Computed values

According to r2SCAN+D3(BJ), IrSF (space group P3m1, no. 156) has a unit cell volume of 45.91 Å³ and a number of atoms in the cell of 3.

According to r2SCAN+rVV10, ordered BiSb1.5P1.5 (space group P-1, no. 2) has a unit cell volume of 1786 Å³ and a number of atoms in the cell of 64.

According to r²SCAN, BiPO4 (space group I4_1/a, no. 88) has a unit cell volume of 281.7 Å³ and a number of formula units Z of 4.

According to BEEF-vdW, TaTi2SnS8 (space group P2/m, no. 10) has a unit cell volume (12 atoms) of 267.5 Å³.

At the r²SCAN level, Ba2ScAsO6 (space group Fm-3m, no. 225) shows a unit cell volume (Z = 4) of 514.3 Å³.

According to r²SCAN, MnAl12 (space group Im-3) has a unit cell volume (Z = 2) of 414.2 Å³.

At the GGA-PBEsol level, La5SbP4 (space group Immm) shows a unit cell volume of 560.7 Å³ and a number of atoms in the cell of 20.

According to PET-OMAD-S (machine-learned potential), WP2 (space group Cmc2_1, no. 36) has a unit cell volume of 174.2 Å³ and a number of formula units Z of 4.

According to r²SCAN, Cu2MgSiSe4 (space group Pmn2_1, no. 31) has a unit cell volume (16 atoms) of 351.5 Å³.

According to MACE-MPA-0 (machine-learned potential), Na2VNbO6 (space group Fm-3m, no. 225) has a unit cell volume (40 atoms) of 473.1 Å³ and a volume per atom of 11.83 Å³.

At the LDA level, BeZnSe2 (space group I-42d, no. 122) shows a unit cell volume of 302.9 Å³, a number of formula units Z of 4 and a volume per atom of 18.93 Å³.

At the r2SCAN+U level, Sr2Mn(CO3)F5 (space group P2_1/c, no. 14) shows a unit cell volume (48 atoms) of 645.6 Å³.

According to BEEF-vdW, Ge2TeSe6 (space group P-31m) has a unit cell volume (Z = 1) of 251.2 Å³.

According to r²SCAN, NbMo5Ir2 (space group P-4m2, no. 115) has a unit cell volume of 124.8 Å³ and a number of formula units Z of 1.

At the r2SCAN+rVV10 level, PtPoO4 (space group C2/m, no. 12) shows a unit cell volume (Z = 4) of 339.1 Å³.

At the r2SCAN+rVV10 level, C14H14Cl2HgN2O (space group P-1, no. 2) shows a unit cell volume (68 atoms) of 731.7 Å³.